At the PET-OMAD-S+D3(BJ) (machine-learned potential) level, cubic BAs (F-43m, no. 216) shows a cell volume V (8 atoms) of 106.5 Å³. According to DFT-r2SCAN, YPd3Au9 (C2/m) has a cell volume (26 atoms) of 478.1 Å³. At the DFT-PBEsol level, In<sub>2</sub>Ga<sub>2</sub>AlAs<sub>5</sub> (Imm2, no. 44) shows a unit cell volume of 497.0 Å³, a number of formula units Z of 2 and a volume per atom of 24.85 Å³. At the DFT-r2SCAN level, Ni<sub>3</sub>InAlSe<sub>2</sub> (R-3m, no. 166) shows a volume of the conventional unit cell (hexagonal axes) of 339.4 Å³, a number of atoms in the cell of 21 and a volume per atom of 16.16 Å³. At the DFT-r2SCAN level, Cr<sub>2</sub>Se<sub>2</sub>S (C2/m, no. 12) shows a volume of the unit cell (Z = 4) of 391.0 Å³. At the PET-OMAD-S (machine-learned potential) level, Cs<sub>2</sub>ClF (P4/mmm, no. 123) shows a cell volume V (Z = 1) of 139.8 Å³. According to DFT-PBEsol, BiVTe<sub>4</sub> (C2/m, no. 12) has a unit cell volume of 337.9 Å³, a number of formula units Z of 2 and a volume per atom of 28.16 Å³. According to DFT-PBEsol, HAlO2 (R3m) has a cell volume V (hexagonal axes, Z = 3) of 93.11 Å³ and a volume per atom of 7.759 Å³. At the DFT-PBEsol level, MgNi4S6 (R-3) shows a unit cell volume (hexagonal axes, 33 atoms) of 468.6 Å³. At the DFT-r2SCAN level, Ba<sub>3</sub>Zn<sub>2</sub>Ga<sub>4</sub> (P-62m, no. 189) shows a volume of the unit cell (Z = 1) of 258.4 Å³. At the GFN1-xTB (tight binding) level, In2Al2SbAs3 (R3m) shows a unit cell volume (hexagonal axes) of 603.7 Å³ and a number of atoms in the cell of 24. At the r2SCAN+rVV10 level, BaCa<sub>2</sub>SbP (P4mm, no. 99) shows a cell volume V of 188.5 Å³ and a number of formula units Z of 1. According to r2SCAN+rVV10, C<sub>18</sub>H<sub>30</sub>O<sub>24</sub>Zn<sub>3</sub> (C2, no. 5) has a unit cell volume of 1314 Å³, a number of formula units Z of 2 and a volume per atom of 8.760 Å³. According to GFN1-xTB (tight binding), Al2GaP3 (P3m1) has a volume of the conventional unit cell (6 atoms) of 130.5 Å³ and a volume per atom of 21.75 Å³. According to DFT-r2SCAN, Cd4Ta2O9 (Cc) has a unit-cell volume (60 atoms) of 763.2 Å³. At the DFT-r2SCAN level, Mg2CdZnTe4 (I-4) shows a unit cell volume (16 atoms) of 524.4 Å³. At the HSE12s level, IrGe<sub>2</sub> (Pnnm, no. 58) shows a unit cell volume of 101.1 Å³, a number of formula units Z of 2 and a volume per atom of 16.86 Å³. At the PBE+D3(BJ) level, InAlPCl (R3m) shows a volume of the conventional unit cell (hexagonal axes) of 273.2 Å³, a number of atoms in the cell of 12 and a volume per atom of 22.77 Å³. According to DFT-r2SCAN, RaNi<sub>2</sub>Zn (Pmma, no. 51) has a cell volume V of 173.5 Å³ and a number of atoms in the cell of 8. At the DFT-PBEsol level, Sc<sub>2</sub>MoSi<sub>2</sub> (P4/mbm, no. 127) shows a volume of the unit cell (10 atoms) of 167.0 Å³. At the DFT-PBEsol level, Pb<sub>3</sub>C<sub>2</sub>Ge (I-4m2, no. 119) shows a conventional cell volume of 270.6 Å³, a number of formula units Z of 2 and a volume per atom of 22.55 Å³. At the PET-MAD-S 1.6 (machine-learned potential) level, BiGaPAs (Pmm2, no. 25) shows a unit cell volume (4 atoms) of 110.5 Å³. At the PET-MAD-S 1.6 (machine-learned potential) level, BeZn<sub>2</sub>S<sub>2</sub>Se (Imm2, no. 44) shows a volume of the unit cell of 224.2 Å³ and a number of formula units Z of 2. According to DFT-r2SCAN, Co<sub>5</sub>IrNi<sub>2</sub>Si<sub>4</sub> (I-42m, no. 121) has a unit cell volume of 295.8 Å³ and a number of formula units Z of 2.